r2SCAN predicts that Sc$_4$Fe$_3$Al$_{16}$ (P4/mmm) has a distance to the convex hull of 64 meV atom⁻¹, a cohesive energy per atom of 4.17 eV atom⁻¹, a Fermi-level density of states of 0.36 per eV per atom, a γ$_{bare}$ of 19.3 mJ/(mol K²) and a calculated density of 3.41 g/cm³. r2SCAN gives La2Rh4SnGe3 (P-4m2) a distance to the convex hull of 30 meV atom⁻¹, a cohesive energy per atom of 5.35 eV atom⁻¹, a Fermi-level density of states of 0.56 per eV per atom, a γ$_{bare}$ of 13.2 mJ/(mol K²), a calculated density of 8.82 g/cm³ and a formation energy with SOC of -0.900 eV atom⁻¹. r²SCAN+U gives CrZrSbO$_6$ (P4$_2$nm) a heat capacity at constant volume (50 K) of 15.3 J/(mol K), a heat capacity at constant volume (100 K) of 55.8 J/(mol K), a heat capacity at constant volume (200 K) of 124.2 J/(mol K), a heat capacity at constant volume (298 K) of 163.8 J/(mol K), a heat capacity at constant volume (600 K) of 205.2 J/(mol K) and a heat capacity at constant volume (1000 K) of 216.9 J/(mol K). r2SCAN predicts that Au$_7$In$_3$ with 13 of 42 Au atoms replaced by Zn and 7 of 18 In atoms by Ga (remark: it fails the test of stability) has a volume change vs. the unreacted elements of 0.367 %, a heat of formation (ΔH$_{form}$) of -0.171 eV/atom and an energy above competing phases of 0.066 eV/atom.